P2Se3 (diphosphorus triselenide) (space group #164) by rVV10 → cell volume (5 atoms) 111.2 Å³
In8BiAs7 (space group #216) by r²SCAN+rVV10 → volume of the unit cell (Z = 4) 1872 Å³
FeRh4Zn2In (space group #123) by DFT (r2SCAN) → cell volume V (Z = 1) 112.8 Å³
Ag2CuSbTe4 (space group #121) by PET-OMAD-S (machine-learned potential) → unit cell volume 487.7 Å³, number of formula units Z 2, volume per atom 30.48 Å³